DFT results

rhombohedral Bi1 Si1 Te3 (space group R-3) | r²SCAN+rVV10 | conventional cell volume (hexagonal axes) 1012 Å³ | number of atoms in the cell 30 | volume per atom 33.74 Å³
hexagonal C3 Ca3 Se1 (space group P-6m2) | revTPSS | conventional cell volume 133.8 Å³ | number of atoms in the cell 7
Hg4MgS4Te (space group Imm2) | DFT-r2SCAN | conventional cell volume (20 atoms) 540.2 Å³
Ca6Si2SO (space group C2/m) | PBEsol+D3(BJ) | conventional cell volume (20 atoms) 452.3 Å³
NpCo2Si2 (space group I4/mmm) | MACE-MPA-0 (machine-learned potential) (remark: not the ground state) | conventional cell volume 149.5 Å³ | number of formula units Z 2 | volume per atom 14.95 Å³
monoclinic ordered Cs₀.₅Na₀.₅IF₂ (space group C2/c) | r²SCAN+rVV10 | conventional cell volume 737.6 Å³ | number of atoms in the cell 32
monoclinic Pb2 S2 Se1 Sn1 (space group C2) | PET-OMat-S (machine-learned potential) | conventional cell volume (Z = 2) 329.1 Å³
Sc3ZnO (space group Pm-3m) | DFT-PBEsol | conventional cell volume (Z = 1) 80.15 Å³
trigonal Al1 Nd1 Si2 (space group P-3m1) | DFT-r2SCAN | conventional cell volume 166.4 Å³ | number of formula units Z 2
monoclinic B1 Li1 O5 U1 (space group P2₁/c) | DFT-r2SCAN | conventional cell volume (32 atoms) 404.2 Å³ | volume per atom 12.63 Å³
orthorhombic Mo1 O8 V2 (space group Pmn2₁) | DFT-r2SCAN | conventional cell volume (22 atoms) 289.5 Å³ | volume per atom 13.16 Å³
Mg3Pd4Au (space group Pmmm) | DFT-r2SCAN | conventional cell volume (Z = 1) 126.2 Å³
Ru2Ir2BeSi2 (space group Pnma) | DFT-PBEsol | conventional cell volume (Z = 4) 343.6 Å³
orthorhombic Ga1 Pt1 Y1 (space group Pnma) | DFT-r2SCAN | conventional cell volume 233.3 Å³ | number of atoms in the cell 12
orthorhombic Cu1 F1 O2 (space group C222₁) | DFT (LDA) | conventional cell volume 153.7 Å³ | number of atoms in the cell 16
PbSe2 (space group I4/mcm) | GFN1-xTB (tight binding) | conventional cell volume (12 atoms) 279.6 Å³
monoclinic Fe4 Mn1 Pd5 (space group P2/m) | DFT-PBEsol | conventional cell volume 134.0 Å³ | number of formula units Z 1
tetragonal In1 Sb1 (space group P4₂/mnm) | DFT-r2SCAN | conventional cell volume (Z = 4) 297.8 Å³ | volume per atom 37.23 Å³
α-CsReO₄ | PET-OMat-S (machine-learned potential) | conventional cell volume 555.7 Å³ | number of formula units Z 4 | volume per atom 23.16 Å³
monoclinic Bi1 Ir1 O4 (space group P2₁/c) | DFT-r2SCAN | conventional cell volume (Z = 4) 303.1 Å³
trigonal Co7 Ge2 Si2 (space group P3m1) | PET-OMat-S (machine-learned potential) | conventional cell volume 131.3 Å³ | number of formula units Z 1
monoclinic C5 Nb5 Ta1 (space group Cm) | DFT-PBE | conventional cell volume (22 atoms) 269.0 Å³ | volume per atom 12.23 Å³
tetragonal ordered TaGe₀.₂₅Si₁.₇₅ (space group P4mm) | DFT-HSE06 | conventional cell volume (12 atoms) 176.1 Å³ | volume per atom 14.67 Å³
RbPdCrF6 (space group Imma) | r²SCAN+U | conventional cell volume 567.7 Å³ | number of atoms in the cell 36
tetragonal Cu8 Ge1 (space group I4/mmm) | DFT-PBEsol | conventional cell volume 210.6 Å³ | number of formula units Z 2 | volume per atom 11.70 Å³
orthorhombic Cr3 Mn1 Ru1 V3 (space group Pmmm) | DFT-PBEsol | conventional cell volume 95.36 Å³ | number of atoms in the cell 8
trigonal In1 N2 Sc1 (space group P3m1) | PET-MAD-S 1.6 (machine-learned potential) | conventional cell volume 142.8 Å³ | number of formula units Z 3 | volume per atom 11.90 Å³
monoclinic In1 Sb1 Te2 (space group P2₁/m) | rVV10 | conventional cell volume 267.1 Å³ | number of atoms in the cell 8
orthorhombic Ca2 Ir1 Si1 (space group Amm2) | DFT-r2SCAN | conventional cell volume (Z = 2) 192.6 Å³
tetragonal Ag2 Gd3 Ni1 (space group P4/mmm) | MACE-MPA-0 (machine-learned potential) | conventional cell volume (Z = 1) 139.6 Å³ | volume per atom 23.27 Å³
triclinic As1 Ga1 S1 Se3 (space group P1) | r²SCAN0 | conventional cell volume 159.8 Å³ | number of formula units Z 1
LiNbO3-type GaFeO3 (space group R3c) | MACE-MPA-0 (machine-learned potential) (remark: not the ground state) | conventional cell volume (hexagonal axes, 30 atoms) 311.4 Å³